[r2SCAN+rVV10] C12H16B2CaO6 (#2): formation energy from the elements = -0.70 eV per atom
[r2SCAN+rVV10] SrGa2B2O7 (#63): shear modulus μ = 40 GPa, Young's modulus E = 105 GPa
[r2SCAN+rVV10] C40H16Br2N8O2 (#5): mean atomic volume = 11.9 Å3/atom
[r2SCAN+rVV10] RbZnInI4 (#11): In 5p electron count per atom (filled states) = 0.9, I 5p electron count per atom (filled states) = 5.5, occupied I 5p band center relative to the valence band maximum = -1.54 eV
[r²SCAN] Pb2ZrTiO6 (#160), self-localized hole (remark: no self-trapped carrier was found): stabilisation energy of the self-trapped state = 0.00 eV
[r2SCAN+rVV10] CdIn4P4Se (#160): total magnetic moment per atom = 0.00 μ_B/atom
[r2SCAN+rVV10] Tl2PtRh2Se6 (#12): mean atomic volume = 24.0 Å3/atom
[r2SCAN+rVV10] ZnCrO4 (#63): mass density = 4.29 g/cm³, E_hull (compound itself excluded from the hull) = -58 meV atom⁻¹, E_coh = 4.61 eV per atom
[r2SCAN+rVV10] Hf3AlN(001)/InGaO3(0001) (remark: this method failed a lab check: work of separation): work of separation = 3.63 J/m^2
[r²SCAN] Mg3RhCu (#63): reflectivity (450 nm) = 56 %, reflectivity (550 nm) = 53 %, reflectivity (633 nm) = 58 %, reflectivity (650 nm) = 61 %
[r²SCAN] Ca3Ni2Ge3 (Cmcm): width of the photon-energy range with hyperbolic dispersion = 0.00 eV, average interband ε₂ between 800 and 2500 nm = 21
[r²SCAN] Hf2ZnB2 (#65): B0 = 172 GPa